Sc₆Te₂Se (C2/m, #12) was studied in DFT-PBEsol, where its cell volume V equals 395.2 Å³ and its number of atoms in the cell equals 18.
Within PET-OMat-S (machine-learned potential), MgIn2SiTeSe3 (Cm) is found to have a volume of the unit cell (16 atoms) of 469.8 Å³.
Within DFT (LDA), Cd₂SeTe (P3m1, #156) is found to have a volume of the conventional unit cell (4 atoms) of 119.0 Å³.
Within r2SCAN+rVV10, ZnRh₂SnO₆ (P2₁, #4) is found to have a conventional cell volume (Z = 8) of 901.6 Å³.
Within DFT-PBE, HgZnSeTe (P3m1, #156) is found to have a cell volume of 120.1 Å³, a number of formula units Z of 1 and a volume per atom of 30.02 Å³.
Sc₂TaNbO₈ (P2, #3) was studied in DFT (r2SCAN), where its unit cell volume equals 140.5 Å³ and its number of formula units Z equals 1.
Zn₂STe (P3m1, #156) was studied in PET-MAD-S 1.6 (machine-learned potential), where its unit cell volume equals 95.84 Å³ and its number of formula units Z equals 1.
Within DFT-PBEsol, Mn2SbBi (R-3m) is found to have a unit cell volume (hexagonal axes, 12 atoms) of 257.7 Å³.
Within DFT-PBEsol, V₉Re₄ (R-3m, #166) is found to have a unit-cell volume (hexagonal axes, Z = 3) of 520.0 Å³.
Ge₄SSe₃ (Pm, #6) was studied in rev-vdW-DF2, where its unit cell volume (8 atoms) equals 183.7 Å³ and its volume per atom equals 22.96 Å³.
Within DFT (r2SCAN), Al3Mo2Cu (P4/mmm) is found to have a unit cell volume of 88.76 Å³, a number of atoms in the cell of 6 and a volume per atom of 14.79 Å³.
Within DFT (r2SCAN), LiLaSnGe (Cmcm, #63) is found to have a volume of the conventional unit cell (16 atoms) of 365.1 Å³ and a volume per atom of 22.82 Å³.
Pb2SnSTeSe (Imm2) was studied in DFT-PBEsol (remark: doubtful: it relaxed to a cell whose proportions differ from the given one's by over 8%), where its unit cell volume (Z = 2) equals 341.6 Å³.
Within PBE+U, Ba3Gd2Al5Sn (P-6m2) is found to have a volume of the conventional unit cell of 324.3 Å³, a number of formula units Z of 1 and a volume per atom of 29.48 Å³.
Mn₄Zn₉ (I-43m, #217) was studied in DFT (r2SCAN), where its unit cell volume (52 atoms) equals 744.6 Å³ and its volume per atom equals 14.32 Å³.
Cu₂ZnSiSe₂S₂ (C2, #5) was studied in hybrid DFT (HSE06), where its unit cell volume (Z = 2) equals 317.0 Å³.
Within DFT (LDA), InBNAs (Pmm2, #25) is found to have a volume of the unit cell of 62.26 Å³, a number of atoms in the cell of 4 and a volume per atom of 15.57 Å³.
Within DFT (LDA), SnCd₄S₄Se (I-4m2, #119) is found to have a unit-cell volume of 517.8 Å³, a number of formula units Z of 2 and a volume per atom of 25.89 Å³.
Within DFT (r2SCAN), Sc₂Mg₂Ag (I4/mmm, #139) is found to have a unit-cell volume (10 atoms) of 219.6 Å³.
In₂TeSe (P3m1, #156) was studied in MACE-MPA-0+D3(BJ) (machine-learned potential), where its unit-cell volume (8 atoms) equals 260.0 Å³.
Within PET-MAD-S 1.6 (machine-learned potential), InAlGaAs₃ (C222₁, #20) is found to have a unit cell volume (Z = 4) of 590.8 Å³.
Within DFT-PBEsol, GaB2P3 (Imm2) is found to have a conventional cell volume (Z = 2) of 167.7 Å³.
MgV₂O₆ (Amm2, #38) was studied in DFT-PBEsol, where its volume of the conventional unit cell equals 267.7 Å³ and its number of atoms in the cell equals 18.
Within DFT (r2SCAN), Mg₁₄SnBi (Amm2, #38) is found to have a volume of the conventional unit cell of 743.0 Å³ and a number of formula units Z of 2.
TePCl (P3m1) was studied in rev-vdW-DF2, where its unit cell volume equals 73.95 Å³ and its number of atoms in the cell equals 3.
Within r2SCAN-L, Ta2V3 (Fmmm) is found to have a unit-cell volume (20 atoms) of 308.6 Å³ and a volume per atom of 15.43 Å³.
Nb₅CoSi₂ (P-4m2, #115) was studied in optB86b-vdW, where its unit cell volume (8 atoms) equals 124.2 Å³.
Within DFT (LDA), In₅AlN₆ (P31m, #157) is found to have a volume of the conventional unit cell of 168.8 Å³ and a number of formula units Z of 1.
Within DFT-PBEsol, Si₂CGe (Pmn2₁, #31) is found to have a volume of the unit cell of 117.6 Å³, a number of atoms in the cell of 8 and a volume per atom of 14.70 Å³.
Zn₈Se₄Te₃S (R3m, #160) was studied in DFT (r2SCAN), where its conventional cell volume (hexagonal axes) equals 1173 Å³ and its number of atoms in the cell equals 48.
PtCo3Si2 (Pmc21) was studied in MACE-MPA-0 (machine-learned potential), where its unit cell volume (12 atoms) equals 140.7 Å³.
ScHfAg₄ (P4/mmm, #123) was studied in r2SCAN+SOC, where its cell volume equals 110.5 Å³ and its number of atoms in the cell equals 6.